Computed values

In₃RhSn₂Sr₃ (P-62m, No. 189) was studied in GGA-PBEsol, where its unit-cell volume equals 240.2 Å³, its number of formula units Z equals 1 and its volume per atom equals 26.69 Å³.
Fe₂Ta₃ (I4/mmm, No. 139) was studied in PET-OMat-S (machine-learned potential), where its unit-cell volume equals 155.2 Å³ and its number of atoms in the cell equals 10.
TiVMo2S8 (P-1) was studied in vdW-DF, where its unit-cell volume equals 240.1 Å³ and its number of formula units Z equals 1.
Within GGA-PBEsol, KCu4Se3 (P4/mmm) is found to have a unit-cell volume (8 atoms) of 150.3 Å³.
Within r²SCAN, Cs₂Ge₂O₇Sn₂ (P-3m1, No. 164) is found to have a unit-cell volume of 253.9 Å³ and a number of atoms in the cell of 13.
Within GGA-PBEsol, TaNb3As2Sb2 (Pmm2) is found to have a unit-cell volume (8 atoms) of 151.8 Å³ and a volume per atom of 18.98 Å³.
Within r²SCAN, Ag5SbS4 (C2/m) is found to have a unit-cell volume of 402.5 Å³, a number of atoms in the cell of 20 and a volume per atom of 20.12 Å³.
C₄OZr₅ (Immm, No. 71) was studied in GGA-PBEsol, where its unit-cell volume equals 251.7 Å³ and its number of atoms in the cell equals 20.
Within PET-OMat-S (machine-learned potential), AlGaNi₈Y₂ (Cmmm, No. 65) is found to have a unit-cell volume of 337.7 Å³ and a number of formula units Z of 2.
C15 LuRh₂ (Fd-3m, No. 227) was studied in r²SCAN, where its unit-cell volume (24 atoms) equals 410.2 Å³.
Within r²SCAN, ordered Zr₀.₅Ti₀.₅Pt₃ (P6₃/mmc, No. 194) is found to have a unit-cell volume (16 atoms) of 251.4 Å³.
Within r2SCAN+SOC, SbSiTa (P4/nmm, No. 129) is found to have a unit-cell volume (Z = 2) of 109.2 Å³.
NaCl-type lanthanum monoxide was studied in GGA-PBE, where its unit-cell volume (Z = 4) equals 137.3 Å³.
Within r²SCAN, NbCoP (Pnma) is found to have a unit-cell volume (12 atoms) of 151.9 Å³.
Within HISS+SOC, Ag₂Ba₂Br₂SeTe (P4mm, No. 99) is found to have a unit-cell volume (8 atoms) of 238.5 Å³.
Within r²SCAN, CuPt-ordered In₀.₅Ga₀.₅P is found to have a unit-cell volume (hexagonal axes, 12 atoms) of 275.5 Å³ and a volume per atom of 22.96 Å³.